Computed values

When Lu1 Pt2 Si2 (#129) is calculated with r2SCAN meta-GGA, the vibrational contribution to the entropy at 50 K is 26.0 J/(mol K), the vibrational contribution to the entropy at 100 K is 67.5 J/(mol K), the vibrational contribution to the entropy at 200 K is 130.0 J/(mol K), the vibrational contribution to the entropy at 298 K is 174.0 J/(mol K), the vibrational contribution to the entropy at 600 K is 257.0 J/(mol K) and the vibrational contribution to the entropy at 1000 K is 320.0 J/(mol K).
When fluoro-tremolite Ca2Mg5Si8O22F2 is calculated with r2SCAN meta-GGA, the vibrational contribution to the entropy at 50 K is 16 J/(mol K), the vibrational contribution to the entropy at 100 K is 94 J/(mol K), the vibrational contribution to the entropy at 200 K is 324 J/(mol K), the vibrational contribution to the entropy at 298 K is 542 J/(mol K), the vibrational contribution to the entropy at 600 K is 1069 J/(mol K) and the vibrational contribution to the entropy at 1000 K is 1521 J/(mol K). In the lab, it shows a standard entropy of 541.4 J/(mol K) (fluor-tremolite, 298 K).
When Cu2 Ge1 Mn1 S2 Te2 (#5) is calculated with r2SCAN meta-GGA, the vibrational contribution to the entropy at 50 K is 41.6 J/(mol K), the vibrational contribution to the entropy at 100 K is 110.4 J/(mol K), the vibrational contribution to the entropy at 200 K is 216.8 J/(mol K), the vibrational contribution to the entropy at 298 K is 288.8 J/(mol K), the vibrational contribution to the entropy at 600 K is 424.0 J/(mol K) and the vibrational contribution to the entropy at 1000 K is 524.8 J/(mol K).
When ZnWF6 (R-3) is calculated with r2SCAN+U, the vibrational contribution to the entropy at 50 K is 23.2 J/(mol K), the vibrational contribution to the entropy at 100 K is 68.8 J/(mol K), the vibrational contribution to the entropy at 200 K is 152.0 J/(mol K), the vibrational contribution to the entropy at 298 K is 216.0 J/(mol K), the vibrational contribution to the entropy at 600 K is 344.0 J/(mol K) and the vibrational contribution to the entropy at 1000 K is 443.2 J/(mol K).
We ran r2SCAN+rVV10 on C6H6N9Na3O3 (#190) and found that its vibrational contribution to the entropy at 50 K is 30 J/(mol K), its vibrational contribution to the entropy at 100 K is 111 J/(mol K), its vibrational contribution to the entropy at 200 K is 270 J/(mol K), its vibrational contribution to the entropy at 298 K is 400 J/(mol K), its vibrational contribution to the entropy at 600 K is 702 J/(mol K) and its vibrational contribution to the entropy at 1000 K is 975 J/(mol K).
When Mo2 Se3 Te1 (#156) is calculated with r2SCAN+rVV10, the vibrational contribution to the entropy at 50 K is 15.0 J/(mol K), the vibrational contribution to the entropy at 100 K is 55.2 J/(mol K), the vibrational contribution to the entropy at 200 K is 129.6 J/(mol K), the vibrational contribution to the entropy at 298 K is 182.4 J/(mol K), the vibrational contribution to the entropy at 600 K is 282.6 J/(mol K) and the vibrational contribution to the entropy at 1000 K is 358.2 J/(mol K).
We ran r2SCAN meta-GGA on NaBrO3 (P213) and found that its vibrational contribution to the entropy at 50 K is 13.0 J/(mol K), its vibrational contribution to the entropy at 100 K is 41.5 J/(mol K), its vibrational contribution to the entropy at 200 K is 90.0 J/(mol K), its vibrational contribution to the entropy at 298 K is 126.5 J/(mol K), its vibrational contribution to the entropy at 600 K is 202.5 J/(mol K) and its vibrational contribution to the entropy at 1000 K is 263.0 J/(mol K). In the lab, it shows a standard entropy of 129 J/(mol K) (298 K).
When La6 O12 U1 (#148) is calculated with r2SCAN meta-GGA, the vibrational contribution to the entropy at 50 K is 36 J/(mol K), the vibrational contribution to the entropy at 100 K is 127 J/(mol K), the vibrational contribution to the entropy at 200 K is 315 J/(mol K), the vibrational contribution to the entropy at 298 K is 464 J/(mol K), the vibrational contribution to the entropy at 600 K is 766 J/(mol K) and the vibrational contribution to the entropy at 1000 K is 1001 J/(mol K).
We ran r2SCAN meta-GGA on sodalite-type Li4Be3(AsO4)3Cl and found that its vibrational contribution to the entropy at 50 K is 18 J/(mol K), its vibrational contribution to the entropy at 100 K is 74 J/(mol K), its vibrational contribution to the entropy at 200 K is 214 J/(mol K), its vibrational contribution to the entropy at 298 K is 345 J/(mol K), its vibrational contribution to the entropy at 600 K is 660 J/(mol K) and its vibrational contribution to the entropy at 1000 K is 929 J/(mol K).
We ran r2SCAN meta-GGA on NdPd3S4 (Pm-3n) and found that its vibrational contribution to the entropy at 50 K is 30.4 J/(mol K), its vibrational contribution to the entropy at 100 K is 87.2 J/(mol K), its vibrational contribution to the entropy at 200 K is 184.8 J/(mol K), its vibrational contribution to the entropy at 298 K is 254.4 J/(mol K), its vibrational contribution to the entropy at 600 K is 387.2 J/(mol K) and its vibrational contribution to the entropy at 1000 K is 487.2 J/(mol K).
We ran r2SCAN+U on Ca3 Co1 O6 Rh1 (#2) and found that its vibrational contribution to the entropy at 50 K is 11 J/(mol K), its vibrational contribution to the entropy at 100 K is 53 J/(mol K), its vibrational contribution to the entropy at 200 K is 151 J/(mol K), its vibrational contribution to the entropy at 298 K is 233 J/(mol K), its vibrational contribution to the entropy at 600 K is 404 J/(mol K) and its vibrational contribution to the entropy at 1000 K is 539 J/(mol K).
We ran r2SCAN meta-GGA on CaSnS3 (R-3) and found that its vibrational contribution to the entropy at 50 K is 14.0 J/(mol K), its vibrational contribution to the entropy at 100 K is 46.5 J/(mol K), its vibrational contribution to the entropy at 200 K is 107.0 J/(mol K), its vibrational contribution to the entropy at 298 K is 151.0 J/(mol K), its vibrational contribution to the entropy at 600 K is 234.0 J/(mol K) and its vibrational contribution to the entropy at 1000 K is 297.0 J/(mol K).
When layered antiperovskite Li7O2Br3 (#139) is calculated with r2SCAN meta-GGA, the vibrational contribution to the entropy at 50 K is 26 J/(mol K), the vibrational contribution to the entropy at 100 K is 86 J/(mol K), the vibrational contribution to the entropy at 200 K is 204 J/(mol K), the vibrational contribution to the entropy at 298 K is 298 J/(mol K), the vibrational contribution to the entropy at 600 K is 487 J/(mol K) and the vibrational contribution to the entropy at 1000 K is 636 J/(mol K).
We ran r2SCAN+rVV10 on FeOCl-type TiNBr and found that its vibrational contribution to the entropy at 50 K is 8.1 J/(mol K), its vibrational contribution to the entropy at 100 K is 23.4 J/(mol K), its vibrational contribution to the entropy at 200 K is 51.3 J/(mol K), its vibrational contribution to the entropy at 298 K is 73.5 J/(mol K), its vibrational contribution to the entropy at 600 K is 119.7 J/(mol K) and its vibrational contribution to the entropy at 1000 K is 156.3 J/(mol K).
When YPd2O4 (I41/a) is calculated with r2SCAN meta-GGA, the vibrational contribution to the entropy at 50 K is 8.4 J/(mol K), the vibrational contribution to the entropy at 100 K is 33.6 J/(mol K), the vibrational contribution to the entropy at 200 K is 88.9 J/(mol K), the vibrational contribution to the entropy at 298 K is 137.2 J/(mol K), the vibrational contribution to the entropy at 600 K is 242.9 J/(mol K) and the vibrational contribution to the entropy at 1000 K is 328.3 J/(mol K).
We ran r2SCAN meta-GGA on F1 O3 Se1 Y1 (#11) and found that its vibrational contribution to the entropy at 50 K is 16.2 J/(mol K), its vibrational contribution to the entropy at 100 K is 48.0 J/(mol K), its vibrational contribution to the entropy at 200 K is 104.4 J/(mol K), its vibrational contribution to the entropy at 298 K is 147.6 J/(mol K), its vibrational contribution to the entropy at 600 K is 238.8 J/(mol K) and its vibrational contribution to the entropy at 1000 K is 311.4 J/(mol K).